Simulation summary

PET-OMAD-S (machine-learned potential) gives monoclinic magnesium pyrovanadate (C2/m, #12) a conventional cell volume of 264.6 Å³ and a number of atoms in the cell of 22.

SevenNet-l3i5 (machine-learned potential) predicts that fluorite-type lead(IV) oxide has a unit cell volume (Z = 4) of 158.2 Å³.

DFT (PBE) gives orthorhombic La2LuAl3O9 (lanthanum lutetium aluminum oxide) (Cmmm, #65) a unit cell volume (Z = 2) of 322.2 Å³.

PBEsol+D3(BJ) gives Sn5Pb4Si (R3m) a unit-cell volume (hexagonal axes, 30 atoms) of 1034 Å³ and a volume per atom of 34.47 Å³.

DFT (PBE) predicts that tetragonal ScCuCr2S4 (scandium copper chromium sulfide) (P4/mmm, #123) has a unit cell volume (8 atoms) of 132.8 Å³.

DFT (PBE) gives orthorhombic Ta2OsIrSi2 (tantalum osmium iridium silicide) (Pmc21, #26) a volume of the conventional unit cell (Z = 2) of 179.8 Å³.

DFT (PBE) gives cubic LiPb intermetallic (Fd-3m, #227) a conventional cell volume of 412.0 Å³, a number of formula units Z of 8 and a volume per atom of 25.75 Å³.

BLYP gives hexagonal SrHfZn6Ge3 (strontium hafnium zinc germanide) (P-6, #174) a unit cell volume of 209.0 Å³, a number of atoms in the cell of 11 and a volume per atom of 19.00 Å³.